{"formula": "Mn2Fe2Ge (manganese iron germanide)", "sg": "I4/mmm", "xc": "DFT (r2SCAN)", "conventional cell volume [Å³]": 128.6, "number of formula units Z": 2}
{"formula": "ZrWO5 (zirconium tungsten oxide)", "sg": "Pmm2", "xc": "PET-OMat-S (machine-learned potential)", "conventional cell volume [Å³]": 192.2, "number of atoms in the cell": 14}
{"formula": "Mo2C (molybdenum carbide)", "sg": "P-31m", "xc": "DFT (PBEsol)", "volume of the unit cell [Å³]": 109.9, "number of atoms in the cell": 9}
{"formula": "IrPtCu3Al5", "sg": "P4mm", "xc": "BEEF-vdW", "unit cell volume (Z = 1) [Å³]": 138.9}
{"formula": "Ag3In4Sb (silver indium antimonide)", "sg": "Pm", "xc": "r²SCAN+rVV10", "cell volume (Z = 1) [Å³]": 186.5}
{"formula": "SrAmO4 (strontium americium oxide)", "sg": "Pbcm", "xc": "DFT (r2SCAN)", "cell volume [Å³]": 348.5, "number of formula units Z": 4}
{"formula": "Sr2MnCdO2Se2", "sg": "Cm", "xc": "hybrid DFT (HSE06)", "unit cell volume (Z = 2) [Å³]": 358.6}
{"formula": "Ru3BiSb5 (ruthenium bismuth antimonide)", "sg": "P2_1", "xc": "r²SCAN+rVV10", "volume of the unit cell (Z = 2) [Å³]": 390.1}
{"formula": "Ti-Ru-Rh-Al compound Ti2Ru3RhAl2", "sg": "P4/mmm", "xc": "PET-OMAD-S (machine-learned potential)", "volume of the conventional unit cell [Å³]": 109.7, "number of formula units Z": 1, "volume per atom [Å³]": 13.71}
{"formula": "Ba2SrAg3", "sg": "P4/mmm", "xc": "DFT (r2SCAN)", "unit cell volume (Z = 1) [Å³]": 194.9, "volume per atom [Å³]": 32.49}
{"formula": "AgZnGaS3 (silver zinc gallium sulfide)", "sg": "C222_1", "xc": "hybrid DFT (HSE06)", "unit cell volume [Å³]": 506.6, "number of formula units Z": 4}
{"formula": "2H-CrS2", "xc": "r²SCAN+D3(BJ)", "cell volume [Å³]": 97.51, "number of atoms in the cell": 6, "volume per atom [Å³]": 16.25}